Calculated properties

| formula | space group | system | method | ΔH$_f$ [eV/atom] |
|---|---|---|---|---|
| cubic TiZn$_3$ | Fm-3m | - | PET-OMat-S (machine-learned potential) | -0.09 |
| hexagonal CaCuAl | P-6m2 | - | PBEsol | -0.17 |
| tetragonal Eu$_4$Bi$_2$O | I4/mmm | - | r²SCAN+rVV10 | -1.72 |
| cubic Tl$_2$CuCrBr$_6$ | Fm-3m | - | r²SCAN+U | -0.83 |
| hexagonal Ni$_3$S$_2$Br$_2$ | P6$_3$mc | - | r²SCAN+rVV10 | -0.56 |
| monoclinic LiHo(CN$_2$)$_2$ | C2/m | - | r²SCAN+rVV10 | -0.90 |
| tetragonal Ba$_5$Mg$_{30}$P$_7$ | P4/mmm | - | r²SCAN | -0.42 |
| hexagonal Gd$_3$PtAl$_5$ | P-62m | - | r²SCAN | -0.74 |
| orthorhombic LiMnFeO$_3$ | C222$_1$ | - | r²SCAN | -1.92 |
| trigonal ScAlN$_2$ | P3m1 | - | r²SCAN+rVV10 | -1.75 |
| MgRhPdSb | F-43m | no spin | r²SCAN | -0.52 |
| PuAsSe | P4/nmm | - | HSE06 | -1.58 |